First-principles data

r2SCAN+rVV10 run on monoclinic strontium technetium bromide (SrTcBr6) in C2/m, no. 12 finished: density-of-states mass md* for holes = 2.7 m₀, valence-band effective DOS at room temperature = 1.1e+20 cm⁻³, spacing between the uppermost valence band and the next one of like spin = 0.03 eV
r2SCAN run on monoclinic Sb4O5Br2 in P2_1/c, no. 14 finished: density-of-states mass md* for holes = 0.69 m₀, valence-band effective DOS at room temperature = 1.4e+19 cm⁻³, energy separation between the two highest valence bands = 0.31 eV
r2SCAN+rVV10 run on monoclinic BiInTeS2 in P2_1/m, no. 11 finished: density-of-states mass md* for holes = 2.0 m₀, valence-band effective DOS at room temperature = 7.1e+19 cm⁻³, energy separation between the two highest valence bands = 0.00 eV
r2SCAN+rVV10 run on monoclinic CsB5O6(OH)4·2H2O in C2/c, no. 15 finished: density-of-states mass md* for holes = 8.7 m₀, valence-band effective DOS at room temperature = 6.4e+20 cm⁻³, energy separation between the two highest valence bands = 0.00 eV
r2SCAN+U+rVV10 run on monoclinic manganese tetrafluoride in P2_1/c, no. 14 finished: density-of-states mass md* for holes = 24 m₀, valence-band effective DOS at room temperature = 3e+21 cm⁻³, spacing between the uppermost valence band and the next one of like spin = 0.00 eV
r2SCAN+rVV10 run on β′-As2Te3 in P21/m finished: density-of-states mass md* for holes = 0.96 m₀, valence-band effective DOS at room temperature = 2.4e+19 cm⁻³, energy separation between the two highest valence bands = 0.00 eV
r2SCAN+rVV10 run on monoclinic strontium lead bromide (SrPbBr4) in C2/m, no. 12 finished: density-of-states mass md* for holes = 2.4 m₀, valence-band effective DOS at room temperature = 9.2e+19 cm⁻³, energy separation between the two highest valence bands = 0.58 eV
r2SCAN+U+rVV10 run on monoclinic MnHClF2 in P2_1/m, no. 11 finished: density-of-states mass md* for holes = 9.6 m₀, valence-band effective DOS at room temperature = 7.5e+20 cm⁻³, spacing between the uppermost valence band and the next one of like spin = 0.00 eV
r2SCAN+rVV10 run on BaH2At in Fmmm finished: density-of-states mass md* for holes = 2.8 m₀, valence-band effective DOS at room temperature = 1.2e+20 cm⁻³, energy separation between the two highest valence bands = 0.89 eV
r2SCAN+rVV10 run on monoclinic platinum tin selenide (PtSnSe4) in P2/m, no. 10 finished: density-of-states mass md* for holes = 0.85 m₀, valence-band effective DOS at room temperature = 2e+19 cm⁻³, energy separation between the two highest valence bands = 0.30 eV
r2SCAN+rVV10 run on monoclinic thallium rhodium chloride (TlRhCl6) in C2, no. 5 finished: density-of-states mass md* for holes = 5.0 m₀, valence-band effective DOS at room temperature = 2.8e+20 cm⁻³, energy separation between the two highest valence bands = 0.17 eV
r2SCAN+rVV10 run on ScPaSe4 in C2/m finished: density-of-states mass md* for holes = 1.1 m₀, valence-band effective DOS at room temperature = 2.7e+19 cm⁻³, energy separation between the two highest valence bands = 0.69 eV
r2SCAN+rVV10 run on HfTeS4 in C2/m finished: density-of-states mass md* for holes = 0.37 m₀, valence-band effective DOS at room temperature = 5.7e+18 cm⁻³, energy separation between the two highest valence bands = 1.03 eV
r2SCAN+U+rVV10 run on triclinic Ge2WF8 in P-1, no. 2 finished: density-of-states mass md* for holes = 15 m₀, valence-band effective DOS at room temperature = 1.5e+21 cm⁻³, spacing between the uppermost valence band and the next one of like spin = 0.51 eV